Simulation summary

Within PBEsol, Cr3PO7 in R3m, no. 160 is found to have a unit cell volume (hexagonal axes) of 371.5 Å³ and a number of formula units Z of 3.
Mg2Zn2STe3 in Pmm2, no. 25 was studied in r²SCAN+D4, where its cell volume V (8 atoms) equals 224.1 Å³.
Within r²SCAN+rVV10, Cr5O9Cl6 in R3, no. 146 is found to have a conventional cell volume (hexagonal axes, Z = 3) of 1196 Å³.
Within optB86b-vdW, HfV2C2 in R-3m, no. 166 is found to have a cell volume V (hexagonal axes) of 173.4 Å³ and a number of formula units Z of 3.
Within r²SCAN+rVV10, NO2F in Cmc2_1, no. 36 is found to have a unit cell volume of 206.9 Å³ and a number of atoms in the cell of 16.
wurtzite GaAs in P6_3mc, no. 186 was studied in SevenNet-l3i5 (machine-learned potential), where its unit cell volume equals 95.16 Å³ and its number of formula units Z equals 2.
Within r²SCAN+rVV10, Cs2NbNiS4 in Fddd, no. 70 is found to have a unit cell volume of 1905 Å³ and a number of atoms in the cell of 64.
Within r²SCAN+rVV10, ZrCl4 in P2/c is found to have a unit cell volume of 272.0 Å³, a number of atoms in the cell of 10 and a volume per atom of 27.20 Å³.